tetragonal PtNiSi₂ [P4mm] by r²SCAN → states at the Fermi level 0.24 per eV per atom
Ir6GaAl5 [Cmmm] by r²SCAN → states at the Fermi level 0.20 per eV per atom
Ba4Au3S [Pm] by r²SCAN → states at the Fermi level 0.35 per eV per atom
La3Y13 [Amm2] by r²SCAN → states at the Fermi level 1.04 per eV per atom
hexagonal AlW₂B [P6₃/mmc] by r²SCAN → states at the Fermi level 0.52 per eV per atom
YNi4Au8 [I4/mmm] by r²SCAN → states at the Fermi level 0.53 per eV per atom
Y3Cu11Si4 [P63/mmc] by r²SCAN → states at the Fermi level 0.34 per eV per atom
hexagonal Al₃PdMg₂ [P6₃/mmc] by r²SCAN → states at the Fermi level 0.26 per eV per atom
tetragonal IrMgBaSi [P4/nmm] by r²SCAN → states at the Fermi level 0.36 per eV per atom
hexagonal Sn₂Ga₃Ir₆B₂ [P-62m] by r²SCAN → states at the Fermi level 0.25 per eV per atom
tetragonal Ga₆InMg [P4/mmm] by r²SCAN → states at the Fermi level 0.36 per eV per atom
monoclinic MoTiGe₄ [C2/m] by r²SCAN → states at the Fermi level 0.33 per eV per atom
V2Pt9In [P4/mmm] by r²SCAN → states at the Fermi level 0.58 per eV per atom
tetragonal AuAg₂Pd [I4/mmm] by r²SCAN → states at the Fermi level 0.28 per eV per atom
hexagonal GaRuU [P-62m] by r²SCAN → states at the Fermi level 0.94 per eV per atom
monoclinic CrMo₄Ti [C2/m] by r²SCAN → states at the Fermi level 0.55 per eV per atom